DFT results

| formula | space group | system | functional | result |
|---|---|---|---|---|
| C₅H₄N₂O₂ | P2₁/m | under an applied pressure of 1 GPa | LDA | calculated bandgap energy 2.59 eV |
| YDy₂Rb₃S₆ | C2/m | - | r²SCAN+rVV10 shifted to the HSE06 gap | n(0) 2.15; electronic dielectric constant 4.60; real part of the complex refractive index at 589 nm 2.24; birefringence in the long-wavelength limit 0.083; 589 nm birefringence 0.105; ν_d 16 |